Simulation summary

ordered Li3Ta0.5Nb0.5O4 (Pm, monoclinic) / SevenNet-l3i5 (machine-learned potential) / transverse acoustic velocity vT in polycrystalline form: 2.675 km s⁻¹ / Debye characteristic temperature from elastic data: 390.7 K